Computed values

We ran r2SCAN+rVV10 with HSE06 band edges on Bi(0001) on a scheelite-type SrMoO4(112) substrate and found that its Schottky barrier height for electrons is 1.21 eV. When beta-LaSc3(BO3)4 [R32] is calculated with HSE06 hybrid DFT, the calculated band-gap energy is 5.91 eV. We ran MN12-SX on Mg2PbZnTe4 [Pm] (keeping the Mg2HgZnTe4 lattice) and found that its calculated band-gap energy is 0.97 eV. We ran r2SCAN with spin–orbit coupling on C5H6N2O4 [C2/c] and found that its r2SCAN band gap with spin-orbit coupling is 3.63 eV.